## hexagonal SnTe₂ (P6₃mc), (0001) biaxial strain, ε = -1%
SCAN results
electronic density of states near the Fermi level (within about 0.2 eV): 0.414 states/eV per atom